| formula | space group | case | method | remark | result |
|---|---|---|---|---|---|
| BaSrNiZn | R3m | - | r2SCAN+rVV10 | - | energy above hull 35 meV/atom; cohesive energy 2.79 eV/atom; states at Fermi level 0.54 per eV per atom; unenhanced Sommerfeld coefficient 5.12 mJ/(mol K²); density 4.43 g/cm³ |
| vacancy-ordered double perovskite Cs2I6Pd | - | - | r2SCAN+rVV10 | - | vibrational entropy (50 K) 128.7 J/(mol K); vibrational entropy (100 K) 252.0 J/(mol K); vibrational entropy (200 K) 396.9 J/(mol K); vibrational entropy (298 K) 484.2 J/(mol K); vibrational entropy (600 K) 639.9 J/(mol K); vibrational entropy (1000 K) 754.2 J/(mol K) |
| CdZnTe2 | Cm | - | r2SCAN+rVV10 | - | vibrational entropy (50 K) 35.2 J/(mol K); vibrational entropy (100 K) 79.6 J/(mol K); vibrational entropy (200 K) 140.0 J/(mol K); vibrational entropy (298 K) 178.0 J/(mol K); vibrational entropy (600 K) 246.8 J/(mol K); vibrational entropy (1000 K) 297.2 J/(mol K) |
| TiPd2Pt | Amm2 | - | r²SCAN | - | energy above hull 15 meV/atom; cohesive energy 5.40 eV/atom; states at Fermi level 0.28 per eV per atom; unenhanced Sommerfeld coefficient 2.64 mJ/(mol K²); density 12.74 g/cm³; formation energy with spin-orbit coupling -0.751 eV/atom |
| AuAl$_{2}$ | - | - | r²SCAN | - | volume change on forming from the elements 9.94 %; heat of formation -139.92 kJ/mol; energy above competing phases -61.83 kJ/mol |
| CaMgNi$_{4}$ | F$\bar{4}$3m | - | a learned potential, quasi-harmonic to first order, at constant pressure, on a structure that the potential relaxed and DFT didn't | - | heat capacity at constant pressure at 300 K by a learned potential 142.2 J/(mol K) |
| CoPt | P$\bar{3}$m1 | using the CoNi cell parameters | PBEsol+DMFT | - | electronic heat capacity coefficient γ 20.48 mJ/(mol K²) |
| Ca$_{2}$MgSbAs | Cmc2$_{1}$ | - | PBEsol | - | lowest optical phonon at the zone centre (negative if imaginary) 68.09 cm⁻¹; mean linear thermal expansion coefficient at 300 K 16.56 10⁻⁶/K; mean Grüneisen parameter at 300 K 1.385; heat capacity at constant pressure at 300 K 120.65 J/(mol K); entropy at 298.15 K 178.75 J/(mol K) |
| KNa$_{2}$Sb | Fm$\bar{3}$m | - | r2SCAN+rVV10 | - | isochoric heat capacity (50 K) 46.4 J/(mol K); isochoric heat capacity (100 K) 78.8 J/(mol K); isochoric heat capacity (200 K) 93.6 J/(mol K); isochoric heat capacity (298 K) 96.8 J/(mol K); isochoric heat capacity (600 K) 99.2 J/(mol K); isochoric heat capacity (1000 K) 99.6 J/(mol K) |
| CoCu | P$\bar{3}$m1 | at p = 15 GPa | PBEsol+DMFT | - | electronic heat capacity coefficient γ 13.488 mJ/(mol K²) |
| HfZrO4 | P21/c | - | r²SCAN | - | vibrational entropy (50 K) 7.8 J/(mol K); vibrational entropy (100 K) 28.8 J/(mol K); vibrational entropy (200 K) 76.8 J/(mol K); vibrational entropy (298 K) 118.2 J/(mol K); vibrational entropy (600 K) 208.2 J/(mol K); vibrational entropy (1000 K) 281.4 J/(mol K) |
| Sr$_{2}$Rh$_{2}$P | C2/c | - | r²SCAN | - | energy above hull 36 meV/atom; cohesive energy 4.32 eV/atom; states at Fermi level 0.10 per eV per atom; unenhanced Sommerfeld coefficient 1.20 mJ/(mol K²); density 6.21 g/cm³ |
| Y$_{4}$PdIn$_{3}$ | P4/mmm | - | r²SCAN | - | energy above hull 51 meV/atom; cohesive energy 4.16 eV/atom; states at Fermi level 0.50 per eV per atom; unenhanced Sommerfeld coefficient 9.44 mJ/(mol K²); density 6.63 g/cm³ |
| Y$_{8}$Ag$_{2}$In | C2/m | - | r²SCAN | - | energy above hull 33 meV/atom; cohesive energy 3.96 eV/atom; states at Fermi level 0.55 per eV per atom; unenhanced Sommerfeld coefficient 14.3 mJ/(mol K²); density 5.44 g/cm³ |
| LaCoSi$_{3}$ | Fmm2 | - | PBEsol+DMFT | - | electronic heat capacity coefficient γ 4.545 mJ/(mol K²) |
| CaSiN2 | I-42d | - | PBEsol | - | lowest optical phonon at the zone centre (negative if imaginary) 158.4 cm⁻¹; mean electronic relative permittivity 5.068; mean linear thermal expansion coefficient at 300 K 7.644 10⁻⁶/K; mean Grüneisen parameter at 300 K 1.268; heat capacity at constant pressure at 300 K 67.72 J/(mol K); entropy at 298.15 K 62.04 J/(mol K) |
| Rb2MgTlSb2 | Ibam | - | r2SCAN+rVV10 | - | energy above hull 30 meV/atom; cohesive energy 2.44 eV/atom; states at Fermi level 0.14 per eV per atom; unenhanced Sommerfeld coefficient 1.98 mJ/(mol K²); density 4.98 g/cm³; formation energy with spin-orbit coupling -0.535 eV/atom |
| AuIn$_{5}$Te$_{8}$ | C2 | - | r2SCAN+rVV10 | - | vibrational entropy (50 K) 148 J/(mol K); vibrational entropy (100 K) 314 J/(mol K); vibrational entropy (200 K) 529 J/(mol K); vibrational entropy (298 K) 662 J/(mol K); vibrational entropy (600 K) 903 J/(mol K); vibrational entropy (1000 K) 1081 J/(mol K) |
| ordered Hf$_{0.5}$Zr$_{0.5}$S$_{3}$ | Pm | - | r2SCAN+rVV10 | - | vibrational entropy (50 K) 8.8 J/(mol K); vibrational entropy (100 K) 30.4 J/(mol K); vibrational entropy (200 K) 74.4 J/(mol K); vibrational entropy (298 K) 107.6 J/(mol K); vibrational entropy (600 K) 172.8 J/(mol K); vibrational entropy (1000 K) 222.8 J/(mol K) |
| Hf$_{5}$Mn$_{4}$Ru | P4/mmm | - | PBEsol+DMFT | - | electronic heat capacity coefficient γ 41.12 mJ/(mol K²) |
| KRh2Se4 | P2/m | - | r2SCAN+rVV10 | - | energy above hull 72 meV/atom; cohesive energy 4.00 eV/atom; states at Fermi level 0.78 per eV per atom; unenhanced Sommerfeld coefficient 12.88 mJ/(mol K²); density 5.30 g/cm³ |
| Co$_{3}$IrNi$_{2}$ | P2/m | - | PBEsol+DMFT | - | electronic heat capacity coefficient γ 83.40 mJ/(mol K²) |
| ordered MgSn$_{0.5}$Si$_{0.5}$P$_{2}$ | I$\bar{4}$ | - | r²SCAN | - | isochoric heat capacity (50 K) 16.8 J/(mol K); isochoric heat capacity (100 K) 41.2 J/(mol K); isochoric heat capacity (200 K) 72.8 J/(mol K); isochoric heat capacity (298 K) 85.6 J/(mol K); isochoric heat capacity (600 K) 96.0 J/(mol K); isochoric heat capacity (1000 K) 98.4 J/(mol K) |
| ordered Hf$_{0.25}$Zr$_{0.75}$RuCo$_{4}$ | P$\bar{4}$3m | - | PBEsol+DMFT | - | electronic heat capacity coefficient γ 81.60 mJ/(mol K²) |
| MoCr | Pm-3m | - | r²SCAN | - | energy above hull 177 meV/atom; cohesive energy 4.38 eV/atom; states at Fermi level 0.51 per eV per atom; unenhanced Sommerfeld coefficient 2.42 mJ/(mol K²); density 8.99 g/cm³ |
| amorphous Si66Zr23Zn11 oxide | - | - | r2SCAN+rVV10 | a learned potential made the glass | vibrational entropy at 300 K 1.96 k_B per atom; zero-point energy 92.1 meV/atom |
| Ag4Bi2O5 | Pnna | - | r²SCAN | - | isochoric heat capacity (50 K) 97 J/(mol K); isochoric heat capacity (100 K) 152 J/(mol K); isochoric heat capacity (200 K) 211 J/(mol K); isochoric heat capacity (298 K) 240 J/(mol K); isochoric heat capacity (600 K) 264 J/(mol K); isochoric heat capacity (1000 K) 271 J/(mol K) |
| Pd$_{2}$AuSn$_{4}$ (10$\bar{1}$1) | R$\bar{3}$m | 11.2 Å thin film | PBEsol+DMFT | - | electronic heat capacity coefficient γ 4.998 mJ/(mol K²) |
| BaCuPuTe4 | P21/m | - | r2SCAN+rVV10 | - | energy above hull 29 meV/atom; cohesive energy 4.01 eV/atom; states at Fermi level 0.40 per eV per atom; unenhanced Sommerfeld coefficient 6.65 mJ/(mol K²); density 7.30 g/cm³; formation energy with spin-orbit coupling -1.124 eV/atom |
| Li2CrCl4 | C2/m | - | r2SCAN+U | - | isochoric heat capacity (50 K) 46.2 J/(mol K); isochoric heat capacity (100 K) 104.3 J/(mol K); isochoric heat capacity (200 K) 149.1 J/(mol K); isochoric heat capacity (298 K) 162.4 J/(mol K); isochoric heat capacity (600 K) 171.5 J/(mol K); isochoric heat capacity (1000 K) 173.6 J/(mol K) |
| YZrMo$_{4}$ | F$\bar{4}$3m | - | r²SCAN | - | energy above hull 94 meV/atom; cohesive energy 5.36 eV/atom; states at Fermi level 0.73 per eV per atom; unenhanced Sommerfeld coefficient 10.32 mJ/(mol K²); density 8.24 g/cm³ |
| NbPd$_{9}$Ag$_{2}$ | P4/mmm | - | r²SCAN | - | energy above hull 44 meV/atom; cohesive energy 4.29 eV/atom; states at Fermi level 0.72 per eV per atom; unenhanced Sommerfeld coefficient 20.4 mJ/(mol K²); density 11.36 g/cm³ |